formula	symmetry	case	theory	remark	surface formation energy [J/m^2]
ZnMgSr<sub>2</sub>	R3m	(11-20) surface plane, film thickness 9.5 Å	HSE06	doubtful: it includes the strain energy of another functional's geometry	0.51